First-principles data

compound  symmetry  method  result
triclinic C₁₃H₁₅ClINO₂  P1̄  r2SCAN+rVV10  carbon 2p occupation number per atom 2.8; occupied C 2p band center relative to the valence band maximum -5.08 eV; hydrogen 1s occupation number per atom 0.6; occupied H 1s band center relative to the valence band maximum -6.49 eV; oxygen 2p occupation number per atom 5.0; occupied O 2p band center relative to the valence band maximum -4.40 eV
Rb2Pd3S4  Fmmm  r2SCAN  phonon free energy Fph(50 K) 31 meV atom⁻¹; phonon free energy Fph(100 K) 26 meV atom⁻¹; phonon free energy Fph(200 K) 3 meV atom⁻¹; phonon free energy Fph(298 K) -29 meV atom⁻¹; phonon free energy Fph(600 K) -172 meV atom⁻¹; phonon free energy Fph(1000 K) -420 meV atom⁻¹
CaCrO₄(101) deposited on SrBi₂O₄(100)  -  r2SCAN+rVV10  work of separation 0.47 J/m^2; shortest nearest-neighbour distance across the interface 2.41 Å; interface dipole Δ 0.09 eV
orthorhombic Y₆SbP₄  Cmcm  r2SCAN  bulk modulus 78 GPa